DFT results

Q: What does r2SCAN+D4 give for 1T-HfTe2 in P-3m1?
A: The sliding barrier ΔE_slide is 2.29 meV/Å^2 and the sliding barrier ΔE_slide (larger value if there are two inequivalent gaps) is 2.29 meV/Å^2.